Computed values

compound	symmetry	case	theory	result
NbWAu₂ intermetallic	Pmmm	using the NbWIr₂ cell parameters	PBEsol+DMFT	electronic heat capacity coefficient γ 9.788 mJ/(mol K²)
Pd₃La₂GeSi₄	P4̄m2	-	DFT-r2SCAN	energy above hull 52 meV/atom; cohesive energy 5.08 eV/atom; states at Fermi level 0.36 per eV per atom; unenhanced Sommerfeld coefficient 8.5 mJ/(mol K²); density 7.00 g/cm³
RhAsS	Pca2₁	-	DFT-r2SCAN	vibrational entropy (50 K) 2.7 J/(mol K); vibrational entropy (100 K) 15.3 J/(mol K); vibrational entropy (200 K) 46.2 J/(mol K); vibrational entropy (298 K) 70.8 J/(mol K); vibrational entropy (600 K) 119.7 J/(mol K); vibrational entropy (1000 K) 157.2 J/(mol K)
Ta₃W₂Mo intermetallic	P4/mmm	-	DFT-r2SCAN	energy above hull 9 meV/atom; cohesive energy 7.71 eV/atom; states at Fermi level 0.72 per eV per atom; unenhanced Sommerfeld coefficient 10.14 mJ/(mol K²); density 16.64 g/cm³; formation energy with spin-orbit coupling -0.135 eV/atom
Ba₂PtIn₃ intermetallic	Cm	-	DFT-r2SCAN	energy above hull 48 meV/atom; cohesive energy 3.52 eV/atom; states at Fermi level 0.31 per eV per atom; unenhanced Sommerfeld coefficient 4.38 mJ/(mol K²); density 7.34 g/cm³; formation energy with spin-orbit coupling -0.682 eV/atom
Be6TiGe2O12	P-1	-	r2SCAN, quasi-harmonic to first order, at constant pressure, with the electrons' part, if any	heat capacity at constant pressure at 300 K by r2SCAN 317 J/(mol K)
Nb₂S₂SeTe	Pm	using the Ti₂S₂SeTe cell parameters	PBEsol+DMFT	electronic heat capacity coefficient γ 13.980 mJ/(mol K²)
yttrium aluminum oxide (Y₃AlO)	Pm3̄m	temperature: 300	self-consistent phonons (a learned potential corrected by r2SCAN, on DFT's structure as the potential relaxed it when warm)	vibrational entropy at 300 K by SCPH in a potential corrected to r2SCAN 153.5 J/(mol K); temperature from which it is stable by SCPH in a potential corrected to r2SCAN 0.0 K; anharmonicity σ, without zero-point motion, at 300 K by SCPH in a potential corrected to r2SCAN 0.16
tungsten cobalt carbide (W₆Co₆C)	Fd3̄m	-	DFT-r2SCAN	volume at 300 K 12.51 Å³/atom; density at 300 K 15.00 g/cm³; static bulk modulus 290 GPa; bulk modulus at 0 K 287 GPa; bulk modulus at 300 K 282 GPa; heat capacity at constant pressure at 300 K 303 J/(mol K)
yttrium gallium germanide (Y₂Ga₃Ge₂)	C2/m	-	DFT-r2SCAN	energy above hull 65 meV/atom; cohesive energy 4.09 eV/atom; states at Fermi level 0.28 per eV per atom; unenhanced Sommerfeld coefficient 4.55 mJ/(mol K²); density 6.31 g/cm³
Ti3GaC2	P63/mmc	-	PBEsol+DMFT at 600 K with a fixed double counting	magnetic ions' share of the states at the poorer edge of the gap by DMFT, taken as 0 if there is no gap or a wide band sets it 0.00 %; electronic heat capacity coefficient by DMFT 4.926 mJ/(mol K²)
yttrium cobalt boride (YCo₂B₂)	I4/mmm	-	PBEsol+DMFT	electronic heat capacity coefficient γ 3.940 mJ/(mol K²)
HfNb3O6	R-3	-	DFT-r2SCAN	vibrational entropy (50 K) 8 J/(mol K); vibrational entropy (100 K) 37 J/(mol K); vibrational entropy (200 K) 112 J/(mol K); vibrational entropy (298 K) 180 J/(mol K); vibrational entropy (600 K) 331 J/(mol K); vibrational entropy (1000 K) 452 J/(mol K)
Eu₂Ca₂P₂O	I4/mmm	-	DFT-r2SCAN	energy above hull 0.0 meV/atom; cohesive energy 4.50 eV/atom; states at Fermi level 0.12 per eV per atom; unenhanced Sommerfeld coefficient 1.96 mJ/(mol K²); density 4.84 g/cm³
Ti₄Rh₅Zn intermetallic	P4/mmm	-	DFT-r2SCAN	energy above hull 38 meV/atom; cohesive energy 5.53 eV/atom; states at Fermi level 0.83 per eV per atom; unenhanced Sommerfeld coefficient 19.6 mJ/(mol K²); density 8.86 g/cm³
scandium nickel silicide (Sc₆NiSi₂)	P6̄2m	-	DFT-r2SCAN	energy above hull 50 meV/atom; cohesive energy 4.78 eV/atom; states at Fermi level 0.66 per eV per atom; unenhanced Sommerfeld coefficient 13.95 mJ/(mol K²); density 3.58 g/cm³